At the r2SCAN+rVV10 level, K4AuBr3 [Cmmm] shows a bulk modulus divided by modulus of rigidity of 2.00, a compressional wave velocity of 2.84 km s⁻¹, a sound velocity v_T (shear mode) of 1.56 km s⁻¹, a mean sound speed of 1.73 km s⁻¹, a T_D of 158 K and a κ_min of 0.31 W m⁻¹ K⁻¹.

According to r²SCAN, LiPbMnTa2S5 [P3m1] has an atomic volume of 19.0 Å^3/atom.

At the r2SCAN+SOC level, p-type transport in Cu2InGaS4 [No. 82] (remark: The undoped crystal's own electrons and holes change the coefficient by 10 μV/K or more up to 10¹⁹ per cm³ at 900 K, and the second set's often at heavier doping and lower temperature too. Those values hang on the gap, and on giving electrons and holes the same relaxation time. r2SCAN usually makes a gap too narrow. HSE06 gives these bands a gap of 1.67 eV) shows an absolute Seebeck coefficient S(T = 600 K) at doping level N = 1e+18 cm⁻³ of 715 uV/K, an absolute Seebeck coefficient S(T = 600 K) at doping level N = 1e+19 cm⁻³ of 521 uV/K, an absolute Seebeck coefficient S(T = 600 K) at doping level N = 1e+20 cm⁻³ of 326 uV/K and an absolute Seebeck coefficient S(T = 600 K) at doping level N = 1e+21 cm⁻³ of 149 uV/K.

At the r2SCAN+D4 level, MgLuNO [No. 51] (remark: without LO-TO splitting) shows an ω_max(Γ) of 554 cm⁻¹.

According to r2SCAN+SOC, TiCoP [No. 62] (remark: The undoped crystal's own electrons and holes change the coefficient by 10 μV/K or more up to 10²¹ per cm³ at 300 K, up to 10²¹ at 600 K and up to 10²¹ at 900 K, and the second set's often at heavier doping and lower temperature too. Those values, of which some even have their sign reversed, hang on the overlap, and on giving electrons and holes the same relaxation time. r2SCAN can close a real gap. HSE06 gives these bands no gap) has a Seebeck coefficient along a at zero doping and T = 300 K of 49 uV/K, a Seebeck coefficient along a at zero doping and T = 600 K of 33 uV/K, a Seebeck coefficient along a at zero doping and T = 900 K of 11 uV/K, an intrinsic Seebeck coefficient along the b axis at room temperature of 6 uV/K, an intrinsic Seebeck coefficient along the b axis at 600 K of -4 uV/K and an intrinsic Seebeck coefficient along the b axis at 900 K of -4 uV/K.

According to r²SCAN, Mg3Ag4Ga2 [No. 12] has a modulus of rigidity (G) of 21.7 GPa, a Young modulus of 59.1 GPa, a Poisson's ratio of 0.36, a calculated density of 6.64 g cm⁻³, a bulk modulus (K) of 71.3 GPa and a universal anisotropy of 11.

At the r²SCAN level, CrAu3 [No. 139] shows an E_form of -0.09 eV atom⁻¹.

At the r²SCAN level, GdFeB4 [No. 55] shows a bulk modulus B_0 of 192 GPa.